First-principles data

compound  space group  functional  result
Sr₃Fe₂O₅  Immm  PBEsol  volume of the conventional unit cell (Z = 2) 268.8 Å³; volume per atom 13.44 Å³
La5Cu2In  I4/mcm  r²SCAN  unit-cell volume (Z = 4) 947.2 Å³; volume per atom 29.60 Å³
CsLiMgO₂  C2/m  r²SCAN  unit cell volume 306.3 Å³; number of formula units Z 4; volume per atom 15.31 Å³
Sc8PdCu2  C2/m  PET-MAD-S 1.6 (machine-learned potential)  volume of the unit cell 452.0 Å³; number of formula units Z 2
BaCrF5  P212121  r²SCAN  volume of the unit cell 390.3 Å³; number of atoms in the cell 28
Lu₈Y₇BiO₂₄  P3̄m1  r2SCAN0  unit cell volume 586.0 Å³; number of formula units Z 1; volume per atom 14.65 Å³
Co7Zn  Fm-3m  r²SCAN  cell volume V (32 atoms) 356.8 Å³
IrCo₂Ni₂Al₅  R3m  PBEsol  unit cell volume (hexagonal axes) 359.5 Å³; number of atoms in the cell 30
Cd8SeSTe6  Cm  PBE  cell volume V 1072 Å³; number of formula units Z 2
LuSb2O4Cl  P4/mmm  LAK  volume of the conventional unit cell (Z = 1) 127.3 Å³
Mg₃ZnO₄  Cm  PBE  cell volume V 195.3 Å³; number of formula units Z 2
Zn₄O₂NF  Cmcm  r²SCAN  volume of the unit cell 419.2 Å³; number of atoms in the cell 32